{"formula": "YZrPSe", "sg": "R3m", "xc": "PET-OMat-S (machine-learned potential)", "cell volume V (hexagonal axes, 12 atoms) [Å³]": 258.0}
{"formula": "BiBa2", "sg": "I4/mmm", "xc": "r²SCAN", "cell volume V [Å³]": 544.0, "number of formula units Z": 4}
{"formula": "VNiTe2", "sg": "Pmna", "xc": "r2SCAN+rVV10", "cell volume V [Å³]": 350.2, "number of atoms in the cell": 16}
{"formula": "Ga11Nb18Li", "sg": "C2", "xc": "r²SCAN", "cell volume V [Å³]": 1001, "number of formula units Z": 2, "volume per atom [Å³]": 16.68}